| formula | symmetry | theory | convex hull distance ΔE_hull [meV/atom] | DOS at E_F [per eV per atom] | unenhanced Sommerfeld coefficient γ [mJ/(mol K²)] | volumetric mass density [g/cc] |
|---|---|---|---|---|---|---|
| PrCuGa3 | I4mm | r²SCAN | 0.0 | 0.27 | 3.20 | 7.39 |